{"formula": "AlB2As3", "sg": "I-4m2", "xc": "DFT (PBE)", "unit cell volume (Z = 2) [Å³]": 203.6, "volume per atom [Å³]": 16.97}
{"formula": "Al2GaYO6", "sg": "R32", "xc": "DFT (PBEsol)", "unit cell volume (hexagonal axes) [Å³]": 290.8, "number of formula units Z": 3}
{"formula": "La2Au3Al4Sn", "sg": "P-4m2", "xc": "DFT (r2SCAN)", "unit cell volume (10 atoms) [Å³]": 213.8}
{"formula": "SnZnAg2S2Te2", "sg": "Fmm2", "xc": "hybrid DFT (HSE06)", "unit cell volume (Z = 4) [Å³]": 881.4}